Computed values

1. AgMg2InS4 (space group Cm): r²SCAN+rVV10 total magnetic moment 0.00 μB per formula unit
2. Au2O(BO3) (space group C2/m): r²SCAN+rVV10 magnetic moment 0.00 μB per formula unit